DFT results

We ran r²SCAN on La2ZnSnS5 in Cmc21 and found that its valence-band separation Ev1 − Ev2 is 0.24 eV.